| Crystal | Space group | Case | Theory | Remark | Result |
|---|---|---|---|---|---|
| Mn3 Si1 | Pmmn | - | PET-OMat-S (machine-learned potential) | without LO-TO splitting | top zone-centre optical mode 364 cm-1 |
| Ca2Fe(BO3)2 | P-1 | - | r2SCAN+U | - | elastic constant C24 -9.4 GPa; elastic constant C25 -7.7 GPa; elastic constant C26 -17.6 GPa; elastic constant C34 1.6 GPa; elastic constant C35 10.2 GPa; elastic constant C36 -3.4 GPa |
| HfNb2Si2 | P4/mbm | (100) surface, 6.8 Å film | HSE06 hybrid DFT | - | work function 4.04 eV |
| Mo2 S4 Se2 W1 | P3m1 | - | r2SCAN+rVV10 shifted to the HSE06 gap | - | index of refraction at 589 nm for light polarized perpendicular to the c-axis 4.53; refractive index at 589 nm for light polarized along c 3.17 |
| VMn2Co | P4/mmm | - | r2SCAN meta-GGA | - | μ_0M_s 1.15 T; spin polarization of the density of states at the Fermi level -40 % |
| C2 Hf1 N2 Ti3 | Pmmm | (001) in-plane biaxial strain of +1%, no out-of-plane cell relaxation | GFN1-xTB (tight binding) | - | E(ε) − E(0) 3.712 meV/atom; half-trace of the in-plane stress tensor (compression negative) 5.000 GPa |
| P6/mmm TiB2(0001) on a Cmce BaB2Se6(001) substrate | - | - | r2SCAN+rVV10 | this method failed a lab check: work of separation | work of separation 3.21 J/m^2 |
| layered Li2MnO3 | C2/m | ion: H, by: interstitial, directions: 1 | r2SCAN+U (on a learned potential's structures, which DFT didn't relax again where its forces were small, with any size correction from that potential's own relaxations) | - | hydrogen interstitial migration energy along the most favorable pathway 0.41 eV |